Simulation summary

r²SCAN predicts that Ba3Ir4Ga4 [I-43m] has an elastic shear modulus of 34.7 GPa, a tensile modulus of 93.0 GPa, a Poisson ratio of 0.34, a density of 9.86 g/cm³, a bulk modulus −V(∂P/∂V) of 96.4 GPa and a universal elastic anisotropy (AU) of 0.00.

derived from VASP (r2SCAN) and from the RPA on formation and cohesion (on r2SCAN's orbitals) gives NbGaGe [Cmcm] a RPA correction to the DFT formation energy of -0.014 eV/atom.

HSE gives Rb2Ba2BiSb [P-4m2] a min. optical phonon freq. at Γ (imag. as negative) of 25.34 cm⁻¹.

HSEsol predicts that Rb4Li2BiSb [Amm2] has a G_VRH of 7.27 GPa, an E_VRH of 18.60 GPa, a frequency of the highest optical mode at Γ in the computed cell of 434.6 cm⁻¹, a ΔH_mix relative to Rb2LiBi (Cmcm) and Rb2LiSb (Cmcm) of 0.302 meV per atom, a Poisson's ratio νH in the Hill approximation of 0.279 and a longitudinal wave velocity of the polycrystalline aggregate of 2.550 km/s.

r2SCAN+rVV10 gives VOF3 [Pc] an average phonon frequency of the V atoms of 393 cm⁻¹, an average phonon frequency of the O atoms of 474 cm⁻¹ and an average phonon frequency of the F atoms of 328 cm⁻¹.

r²SCAN predicts that PtPdSi2 [P21/m] (-1% biaxial strain in the (100) plane) has an a-axis lattice constant of 5.632 Å, a b of 3.525 Å, a unit-cell parameter c of 5.964 Å, a density of 10.03 g/cm³, a mean nearest-neighbour distance of 2.428 Å and a minimum first-shell distance around Pd of 2.426 Å.

r²SCAN predicts that Rh2IrPt9 [P4/mmm] (remark: metallic, and in good metals electrons carry most of the heat) has a ratio of bulk modulus to shear modulus of 3.08, a longitudinal wave speed cL of 4.36 km/s, a transverse wave speed cT of 2.07 km/s, a Debye-averaged speed of sound of 2.33 km/s, a θD of 282 K and a minimum lattice thermal conductivity of 0.78 W/m·K.

r2SCAN+rVV10 gives La2CoZnTe [P4/mmm] a first-neighbor distance r(Co–Zn) of 2.32 Å, a first-neighbor distance r(La–Co) of 2.60 Å and a first-neighbor distance r(La–Te) of 3.48 Å.

HSE gives Ge2Bi2Te5 [Cm] (+0.8% biaxial strain in the (100) plane) a longest Bi–X distance (X = first-shell neighbor) of 3.420 Å and a (100) out-of-plane strain of -0.327 %.

r²SCAN gives Y2HfNbN4 [P2/m] a C46 of 25.1 GPa.

r2SCAN+rVV10 gives P-3m1 La2O2S(0001) on Pnma SrGd2O4(001) a work of separation of 1.14 J m⁻², a minimum distance across the interface d_min of 2.33 Å and a potential step due to the interface dipole of 0.203 eV.

r²SCAN gives La6Ni6P17 [I-43m] an average Bader charge of La of 1.68 e, an average Bader charge of Ni of -0.05 e and an average Bader charge of P of -0.58 e.

r²SCAN gives Y5RuRh2 [Pbam] an ε″ (interband, 3 eV) of 17 and an ε″ (interband, 5 eV) of 6.1.

r²SCAN gives SrAg2InGe [Imm2] an absorptive part ε2 of the interband dielectric function averaged from 800 to 2500 nm of 14.

r²SCAN predicts that a (100) slab of ordered Ba2.5Sr0.5Mg2 [P4/mmm] (terminated by 4 Mg (out of SrMg4), with 5 Ba beneath and, on the other side, terminated by Sr (out of SrMg4), with 5 Ba beneath) has a surface energy averaged over both terminations of 0.50 J m⁻² and an isotropic part of the mean tensile surface stress of 0.2 N/m.

r2SCAN+rVV10 shifted to the HSE06 gap gives Rb2Ga2Se3 [C2/m] a RI (long-wavelength limit) of 2.34, a high-frequency relative permittivity of 5.46, a n(589 nm) of 2.58, a long-wavelength birefringence of 0.022, a birefringence Δn at 589 nm of 0.191 and a direct optical absorption onset E_onset at 1 μm⁻¹ of 2.09 eV.